{"compound": "Ba₂NiAgN", "space_group": "P4/mmm, tetragonal", "method": "DFT-r2SCAN", "EFG V_zz (Ba) [×10²¹ V/m²]": -24.3, "barium electric field gradient (EFG) asymmetry parameter": 0.62, "size of the Ba NMR quadrupolar coupling C_Q [MHz]": 139, "highest nuclear quadrupole resonance frequency of barium [MHz]": 73.7, "EFG V_zz (Ni) [×10²¹ V/m²]": -2.17, "nickel electric field gradient (EFG) asymmetry parameter": 0.00}
{"compound": "NpAsSe", "space_group": "P2₁/m, monoclinic", "method": "DFT-r2SCAN", "bulk/shear modulus ratio": 1.41, "longitudinal acoustic velocity [km s⁻¹]": 3.81, "transverse speed of sound [km s⁻¹]": 2.30, "average speed of sound [km s⁻¹]": 2.54, "Debye temperature [K]": 264, "minimum lattice thermal conductivity [W/mK]": 0.57}
{"compound": "BaCu₂O₂", "space_group": "I4₁/amd, tetragonal", "system": "temperature: 150", "method": "DFT-HSE06", "HSE06 κ_ph(150 K) along the crystallographic c axis from the Peierls–Boltzmann equation [W/mK]": 3.59}
{"compound": "TiGe₂O₆", "space_group": "C2/c, monoclinic", "system": "electrons in the conduction band", "method": "HSE06+SOC", "Seebeck coefficient (1e+18 cm⁻³ doping, 300 K) [μV K⁻¹]": -633, "Seebeck coefficient (1e+19 cm⁻³ doping, 300 K) [μV K⁻¹]": -436, "Seebeck coefficient (1e+20 cm⁻³ doping, 300 K) [μV K⁻¹]": -243, "Seebeck coefficient (1e+21 cm⁻³ doping, 300 K) [μV K⁻¹]": -86}